{"formula": "VWMoRu", "sg": "F-43m", "xc": "PBEsol+DMFT", "γel [mJ/(mol K²)]": 11.852}
{"formula": "VMnFeSn", "sg": "F4̄3m, no. 216", "xc": "PBEsol+DMFT", "γel [mJ/(mol K²)]": 2.020}
{"formula": "Sc3CoGaAl2SnGe", "sg": "Ima2", "xc": "PBEsol+DMFT", "γel [mJ/(mol K²)]": 8.262}
{"formula": "Ti5Mo3", "sg": "P4/mmm", "case": "-0.75% uniaxial strain along [001]", "xc": "PBEsol+DMFT", "γel [mJ/(mol K²)]": 35.672}